## FeSc2TiO6 in P1
r2SCAN+U and HSE06 results
maximum e_33 over all directions: 1.43 C m⁻²
effective d_33 along the optimum direction: 6.4 pC/N
highest shear-mode piezoelectric charge coefficient: 8.3 pC/N
magnitude of the hydrostatic piezoelectric coefficient d_h: 5.3 pC/N
effective g_33 along the optimum direction: 32.9 mV m/N
maximum k_t²: 3.9 %

## AgZnAsS3 in Cc
DFT-r2SCAN results
maximum e_33 over all directions: 0.42 C m⁻²
effective d_33 along the optimum direction: 8.0 pC/N
highest shear-mode piezoelectric charge coefficient: 12.6 pC/N
magnitude of the hydrostatic piezoelectric coefficient d_h: 7.4 pC/N
effective g_33 along the optimum direction: 88.1 mV m/N
maximum k_t²: 3.2 %

## Zr3Pd4Bi2Sb2 in I-42m
DFT-r2SCAN results
maximum e_33 over all directions: 0.03 C m⁻²
effective d_33 along the optimum direction: 0.3 pC/N
highest shear-mode piezoelectric charge coefficient: 0.8 pC/N
magnitude of the hydrostatic piezoelectric coefficient d_h: 0.0 pC/N
effective g_33 along the optimum direction: 1.7 mV m/N
maximum k_t²: 0.0 %

## half-Heusler LaPdBi
r2SCAN+rVV10 and r2SCAN results
maximum e_33 over all directions: 0.21 C m⁻²
effective d_33 along the optimum direction: 3.4 pC/N
highest shear-mode piezoelectric charge coefficient: 5.9 pC/N
magnitude of the hydrostatic piezoelectric coefficient d_h: 0.0 pC/N
effective g_33 along the optimum direction: 18.0 mV m/N
maximum k_t²: 0.2 %